crystal & method & result \\
\hline
Cu(111)/calcite-structured CaCO3(10−14) interface & r²SCAN+rVV10 with HSE06 band edges & barrier height ΦBn 3.67 eV \\
C40 TiSi2 & r²SCAN & ε2 at 0.5 eV excluding the intraband (Drude) term 43; ε2 at 0.75 eV excluding the intraband (Drude) term 28; ε2 at 1 eV excluding the intraband (Drude) term 24; ε2 at 1.25 eV excluding the intraband (Drude) term 26; ε2 at 1.5 eV excluding the intraband (Drude) term 21; ε2 at 2 eV excluding the intraband (Drude) term 17 \\